compound  symmetry  theory  remark  total magnetic moment [μB per formula unit]
CoNiS<sub>2</sub>  P3m1, #156  r²SCAN+rVV10  -  0.00
BrFSn  P4/nmm, #129  r²SCAN+rVV10  -  0.00
Fe5PtPdNi  Amm2  GAM  another spin order may be lower  15.82
Fe<sub>2</sub>Mn<sub>2</sub>O<sub>13</sub>Sr<sub>6</sub>  Cmmm, #65  r²SCAN+U  -  0.00
Ga<sub>5</sub>N<sub>4</sub>Ti<sub>8</sub>  P-6m2, #187  DFT (PBEsol)  -  0.00
Ge<sub>2</sub>Os<sub>2</sub>Y  I4/mmm, #139  r2SCAN meta-GGA  -  0.00
AlO<sub>4</sub>Ta  I4<sub>1</sub>md, #109  DFT-LDA  -  0.00
MnPTe3  C2/m  HSEsol  another spin order may be lower  4.66
AsBaF  Cmcm, #63  r²SCAN+rVV10  -  0.00
N<sub>4</sub>Nb<sub>3</sub>V  Pm-3m, #221  revPBE  another spin order may be lower  1.15
Cl<sub>3</sub>RbTi  P-6m2, #187  DFT (PBE)  -  0.00
CaMg<sub>2</sub>P<sub>2</sub>  P-3m1, #164  DFT (PBE)  -  0.00
Al<sub>2</sub>Cu<sub>2</sub>P<sub>4</sub>Se<sub>4</sub>Si<sub>3</sub>  P-4, #81  HSEsol  -  0.00
Hf1 Nb1 O8 V1 Zr1  #82  PBE0+D3(BJ)-ATM  another spin order may be lower  2.00
BiNiO<sub>4</sub>  I4<sub>1</sub>md, #109  HSE06 hybrid DFT  -  1.00
Al<sub>2</sub>CoMn  P4/mmm, #123  r2SCAN meta-GGA  -  2.54
GaAsSe  P3m1  r2SCAN meta-GGA  -  0.00
F<sub>8</sub>MoTi  Cmmm, #65  r²SCAN+U+rVV10  -  0.00
BIS  Pca2<sub>1</sub>, #29  r²SCAN+rVV10  -  0.00
CoNi<sub>3</sub>Se<sub>4</sub>  P-43m, #215  DFT (PBEsol)  -  1.39
MgO<sub>4</sub>Zn<sub>3</sub>  Pmn2<sub>1</sub>, #31  r2SCAN meta-GGA  -  0.00
ClCs<sub>2</sub>K  P4/nmm, #129  DFT (PBE)  -  0.00
ClIn<sub>7</sub>MoP<sub>15</sub>Sn<sub>4</sub>Zn<sub>4</sub>  P1, #1  r²SCANh  -  0.00
Mn<sub>2</sub>NiO<sub>18</sub>V<sub>6</sub>  P-1, #2  r2SCAN meta-GGA  another spin order may be lower  11.99
Ag<sub>2</sub>Cs<sub>4</sub>NiO<sub>2</sub>  P4<sub>2</sub>/mmc, #131  DFT (PBE)  -  2.00
CrPt<sub>7</sub>  Fm-3m, #225  PBEsol+SOC  -  3.30
InPaO4  P21212  r2SCAN meta-GGA  -  0.00
Mg2ZnN2  P3m1  HSE06 hybrid DFT  -  0.00
GaPd<sub>9</sub>V<sub>2</sub>  P4/mmm, #123  r2SCAN meta-GGA  -  0.00
Co<sub>4</sub>GaNi<sub>5</sub>  Cmmm, #65  r2SCAN meta-GGA  -  9.97
NiSc<sub>6</sub>Te<sub>2</sub>  P-62m, #189  r²SCAN+rVV10  -  0.67
Zn3HfS5  Pm  r²SCAN+rVV10  -  0.00